Crystal, Symmetry, Method, Phonon cutoff energy [meV]
Ni1 Sn3 Sr1, I4mm, PBEsol+SOC, 29
Ba1 Ge6, Cmcm, r2SCAN, 30
Al9 Co2, P21/c, r2SCAN, 57
Sc4AsTe3, Cmmm, PBEsol+SOC, 32
Dy4 Ga12 Ni1, Im-3m, r2SCAN, 26